Calculated properties

formula & symmetry & method & result \\
\hline
tetragonal PbLaO$_2$Br & I4mm, No. 107 & r²SCAN & unit-cell volume (10 atoms) 222.6 Å³ \\
hexagonal BaCuAs (barium copper arsenide) & P$\bar{6}$m2, No. 187 & r²SCAN+rVV10 & unit-cell volume (3 atoms) 73.80 Å³; volume per atom 24.60 Å³ \\
rhombohedral intermetallic Sc$_4$CuAl$_7$ & R$\bar{3}$m, No. 166 & r²SCAN & unit-cell volume (hexagonal axes) 630.7 Å³; number of atoms in the cell 36; volume per atom 17.52 Å³ \\
hexagonal Ti$_2$Cr$_3$Si (titanium chromium silicide) & P6$_3$/mmc, No. 194 & r²SCAN & unit-cell volume 158.5 Å³; number of atoms in the cell 12 \\
ZrSe2 & Cmc21 & HSE06+D3(BJ) & unit-cell volume 289.6 Å³; number of atoms in the cell 12; volume per atom 24.14 Å³ \\
monoclinic H$_2$SeCl$_2$O$_4$ & Cm, No. 8 & r²SCAN+D4 & unit-cell volume 279.4 Å³; number of formula units Z 2 \\
monoclinic intermetallic BaCa$_2$Zn$_2$ & P2$_1$/m, No. 11 & r²SCAN & unit-cell volume 336.5 Å³; number of atoms in the cell 10 \\
tetragonal Ba$_3$In$_2$O$_6$ (barium indium oxide) & I4/mmm, No. 139 & GGA-PBEsol & unit-cell volume 375.7 Å³; number of formula units Z 2 \\